[r2SCAN+rVV10] CH on WSi2N4: binding energy per unit area = 16.9 meV Å⁻², interlayer separation = 2.70 Å, interface dipole barrier = 0.0686 eV
[r2SCAN+rVV10] 2D heterostructure MoSSe/Mo₀.₅W₀.₅Se₂: binding energy per unit area = 17.5 meV Å⁻², interlayer separation = 3.54 Å, interface dipole barrier = -0.0146 eV
[r2SCAN+rVV10] MoSeTe on Mo0.5W0.5S2: binding energy per unit area = 17.6 meV Å⁻², interlayer separation = 3.67 Å, interface dipole barrier = -0.0966 eV
[r2SCAN+rVV10] 2D heterostructure WSe₂/ZrSe₂: binding energy per unit area = 15.6 meV Å⁻², interlayer separation = 3.51 Å, interface dipole barrier = -0.101 eV
[r2SCAN+rVV10] 2D heterostructure Bi₂Se₃/WS₂: binding energy per unit area = 15.36 meV Å⁻², interlayer separation = 3.363 Å
[r2SCAN+rVV10] 2D heterostructure In2Se3-oct/InSe: binding energy per unit area = 12.0 meV Å⁻², interlayer separation = 3.52 Å, interface dipole barrier = 0.123 eV
[r2SCAN+rVV10] 2D heterostructure SnSb₂Te₄/WSTe: binding energy per unit area = 16.3 meV Å⁻², interlayer separation = 3.81 Å, interface dipole barrier = 0.117 eV
[r2SCAN+rVV10] 2D heterostructure PtSe₂/BiClTe: binding energy per unit area = 12.91 meV Å⁻², interlayer separation = 3.557 Å, interface dipole barrier = 0.087 eV
[r2SCAN+rVV10] BiBrTe on ZrNBr: binding energy per unit area = 11.95 meV Å⁻², interlayer separation = 3.666 Å, interface dipole barrier = 0.052 eV
[r2SCAN+rVV10] 2D heterostructure In2Se3-tet/MgAl₂Se₄: binding energy per unit area = 11.5 meV Å⁻², interlayer separation = 3.57 Å, interface dipole barrier = 0.0391 eV
[r2SCAN+rVV10] 2D heterostructure YOBr/PtTe₂: binding energy per unit area = 11.5 meV Å⁻², interlayer separation = 3.75 Å, interface dipole barrier = -0.115 eV
[r2SCAN+rVV10] 2D heterostructure SbI₃/Bi₂Te₂S: binding energy per unit area = 11.14 meV Å⁻², interlayer separation = 3.709 Å